Calculated properties

## junction between PbZr0.5Ti0.5O3 and Ba0.5Pb0.5Hf0.25Sn0.75O3 (substrate: PbZr0.5Ti0.5O3(001))
a dielectric-dependent hybrid with spin–orbit coupling results
hole barrier from the first layer into the second: 0.665 eV
computed first layer's gap: 3.160 eV
computed second layer's gap: 4.296 eV

## junction between Sr0.5Pb0.5Sn0.25Ge0.75O3 and SrHf0.25Ge0.75O3 (substrate: SrHf0.25Ge0.75O3(001))
a dielectric-dependent hybrid with spin–orbit coupling results
hole barrier from the first layer into the second: 0.775 eV
computed first layer's gap: 1.961 eV
computed second layer's gap: 4.681 eV

## junction between β-Al0.25Ga1.75O3 and β-Al0.75In0.25GaO3 (substrate: β-Ga2O3(010))
a dielectric-dependent hybrid with spin–orbit coupling results
remark: this method failed a lab check: barrier for holes
hole barrier from the first layer into the second: 0.046 eV

## junction between Al0.4375Ga0.5625N and In0.0625Ga0.9375N (substrate: GaN(0001))
HSE06 with spin–orbit coupling results
remark: this method failed a lab check: barrier for holes
hole barrier from the first layer into the second: -0.373 eV

## junction between β-AlGaO3 and β-In0.25Ga1.75O3 (substrate: β-Ga2O3(001))
a dielectric-dependent hybrid with spin–orbit coupling results
remark: this method failed a lab check: barrier for holes
hole barrier from the first layer into the second: -0.116 eV

## junction between In0.5Ga0.5As and Al0.5625Ga0.4375P0.375Sb0.625 (substrate: InP(001))
HSE06 with spin–orbit coupling results
hole barrier from the first layer into the second: -0.154 eV
computed first layer's gap: 0.652 eV
computed second layer's gap: 1.316 eV

## junction between lead zirconate and Sr0.5Ca0.5ZrO3 (substrate: PbZrO3(001))
a dielectric-dependent hybrid with spin–orbit coupling results
hole barrier from the first layer into the second: 1.239 eV
computed first layer's gap: 3.495 eV
computed second layer's gap: 5.932 eV

## AgTaO3/NaNb0.75Sb0.25O3 on NaNb0.75Sb0.25O3(001)
a dielectric-dependent hybrid with spin–orbit coupling results
hole barrier from the first layer into the second: 0.980 eV
computed first layer's gap: 3.234 eV
computed second layer's gap: 3.892 eV

## junction between germanium and ZnS0.75Te0.25 (substrate: GaAs(110))
HSE06 with spin–orbit coupling results
hole barrier from the first layer into the second: 1.342 eV
computed first layer's gap: 0.711 eV
computed second layer's gap: 2.095 eV

## junction between β-Al0.25In0.25Ga1.5O3 and β-In0.25Ga1.75O3 (substrate: β-Ga2O3(−201))
a dielectric-dependent hybrid with spin–orbit coupling results
remark: this method failed a lab check: barrier for holes
hole barrier from the first layer into the second: -0.025 eV

## ZnO/Cd0.0625Zn0.9375O on ZnO(10−10)
HSE06 with spin–orbit coupling results
remark: this method failed a lab check: barrier for holes
hole barrier from the first layer into the second: -0.0336 eV

## junction between In0.125Ga0.875N and Al0.5Ga0.5N (substrate: GaN(0001))
HSE06 with spin–orbit coupling results
remark: this method failed a lab check: barrier for holes
hole barrier from the first layer into the second: 0.468 eV